Simulation summary

With r2SCAN, we obtain for orthorhombic Sr2Rh5B4 [Fmmm, #69] a Drude plasma frequency in the a direction of 3.5 eV, a plasma frequency along the b axis of 3.2 eV and a plasma frequency ω_p along c of 3.4 eV.
With r2SCAN, we obtain for Ru2GaB [Cmcm] a bulk modulus B_0 of 264 GPa.
With r2SCAN with HSE06 band edges, we obtain for the point defect C_{N} in hexagonal NaPO3NH3 [P63, #173] (reservoirs: phases into which the host would decompose) a defect formation energy ΔH_D,q (q = 0, E_F = E_V) of 2.72 eV and a defect formation energy ΔH_D,q (q = -1, E_F = E_V) of 4.99 eV.
Calculations on orthorhombic Hf2Ti3Zn3 [Pmmm, #47] with r2SCAN yield a d ln M/d ln V of 2.26 and a bulk modulus (K) of 105 GPa.